Calculated properties

Formula	Symmetry	Functional	Cell volume V [Å³]	Number of atoms in the cell
NaCd3	Pm-3m	AM05	87.69	4